Ba$_2$GeSbAs in P2$_1$/m, #11; r²SCAN+rVV10; solar absorptance of an opaque sample: 64 %; visible light transmittance of a 10 nm film: 45 %; spectral width of the hyperbolic regime: 0.00 eV; avg. Im ε$_{inter}$ for λ from 800 to 2500 nm: 10
PYO$_4$ on a 4H-SiC substrate; dielectric-dependent PBE0 (remark: a learned potential made the glass); calculated dielectric film band gap (E$_g$): 8.07 eV
CaHf15O31 in P1; HSE06 hybrid DFT; calculated band gap with SOC: 5.00 eV
tetragonal titanium trialuminide (101)/orthorhombic InSbS$_3$ (001) interface; r²SCAN+rVV10 with HSE06 band edges (remark: this method failed a lab check: a barrier's change between two metals on one substrate); n-SBH: -0.0624 eV; p-SBH: 2.21 eV
Co(BF4)F in C2/c; HSE06 hybrid DFT; calculated minimum direct band gap: 5.04 eV
crystalline MoW/zirconia gate stack, with 4.5 O/nm² at the interface; r2SCAN meta-GGA (remark: a learned potential made the glass; this method failed its lab check); effective work function (EWF): 4.014 eV
Pr$_2$Ta$_2$O$_7$Cl$_2$ in C2/m, #12, at 600 K; r2SCAN meta-GGA; phonon frequency below which 50% of the heat is carried: 70 cm^-1; phonon frequency below which 90% of the heat is carried: 284 cm^-1
SrZn$_2$Al$_4$ in Cmmm, #65; r2SCAN meta-GGA; spectral width of the hyperbolic regime: 0.00 eV; avg. Im ε$_{inter}$ for λ from 800 to 2500 nm: 42
AcCl3 in P63/m; r²SCAN+rVV10; vibrational Helmholtz free energy at 50 K: 27 meV atom⁻¹; vibrational Helmholtz free energy at 100 K: 22 meV atom⁻¹; vibrational Helmholtz free energy at 200 K: 1 meV atom⁻¹; vibrational Helmholtz free energy at 298 K: -32 meV atom⁻¹; vibrational Helmholtz free energy at 600 K: -175 meV atom⁻¹; vibrational Helmholtz free energy at 1000 K: -425 meV atom⁻¹
Zr$_2$BiN in P6$_3$/mmc, #194; r2SCAN meta-GGA; shear modulus: 58 GPa; Young's modulus (Y): 153 GPa
Zr$_2$WSi$_2$ in P4/mbm, #127, (110) surface, outermost layer Zr$_2$Si$_2$, subsurface Si and, on the other side, outermost layer Si, subsurface Zr; r2SCAN meta-GGA; surface energy γ̄ (mean of top and bottom surfaces): 2.52 J m-2; half the trace of the mean surface stress tensor (tensile positive): 2.2 N/m
Cs$_3$RbPu$_2$Br$_9$ in C2/m, #12; r²SCAN+U; J$_s$: 0.19 T; electron spin polarisation at ε$_F$: 100 %